DFT results

According to DFT-r2SCAN, NaNbO2 (P6_3/mmc) has a K0 of 163 GPa.
According to r2SCAN+rVV10, a hexagonal Ta3AlC2 (0001)/hexagonal Ta2AlC (0001) stack has an interfacial work of separation of 6.99 J/m2, a closest atomic contact across the interface of 2.99 Å and a contact potential difference (CPD) of -0.0652 eV.